ilmenite-type ZnTiO3 [R-3], (10-11) surface, 12.5 Å film; HISS; calculated E_gap: 5.43 eV; vs lab value: bulk ZnTiO3 (R-3): band gap 3.1 eV
alpha-Al2O3 [R-3c], C on Al's site next to Ti on Al's site; HSE06 (remark: C_Al–Ti_Al(0) has rearranged away from the named sites); pair binding energy (Fermi energy at mid-gap, energy released on pairing): 0.61 eV; pair binding energy (neutral pair from neutral constituents, energy released on pairing): 1.32 eV
Al₆Gd₅LaO₁₈ [#11]; r²SCAN; bulk elastic modulus: 200 GPa
Zn₂RhLa₅ [#55]; r²SCAN; E_f: -0.38 eV per atom
Sn₂ZnBaF₈ [#2], holes; HSE06+SOC; Seebeck coefficient S at T = 300 K and doping concentration 1e+18 cm⁻³: 645 μV/K; Seebeck coefficient S at T = 300 K and doping concentration 1e+19 cm⁻³: 447 μV/K; Seebeck coefficient S at T = 300 K and doping concentration 1e+20 cm⁻³: 252 μV/K; Seebeck coefficient S at T = 300 K and doping concentration 1e+21 cm⁻³: 76 μV/K
OsPS [#14]; r²SCAN; ε_elec from r2SCAN: 15.07
Fr3FeF6 [Fm-3m]; r²SCAN+U shifted to the HSE06 gap; E_onset (direct absorption, α = 10/μm): 6.33 eV; direct optical absorption coefficient α at λ = 589 nm: 0.00 per μm; η_max of an ideal 0.5 μm thick solar cell (direct transitions only): 0.0 %
AlP₀.₉₆₉N₀.₀₃₁ [#216], chemically disordered alloy; HSE06; calculated fundamental gap including spin–orbit effects: 2.21 eV; calculated band gap bowing parameter: 4.21 eV
AuPd₂Mg₂ [#12]; r²SCAN; ⟨q_Bader⟩(Mg): 1.59 e; ⟨q_Bader⟩(Pd): -1.02 e; ⟨q_Bader⟩(Au): -1.15 e
lithium molybdate(IV) [#12]; r²SCAN+U; minimum Mo–O interatomic distance: 1.98 Å; minimum Li–O interatomic distance: 2.12 Å
NbCs₃H₈ [#8]; r²SCAN; E_above_hull: 0.0 meV per atom; E_coh per atom: 2.52 eV per atom; ρ: 3.75 g/cm3
Pt₂PmB₂C [#139]; r²SCAN; G-modulus: 89 GPa; elastic modulus (E): 235 GPa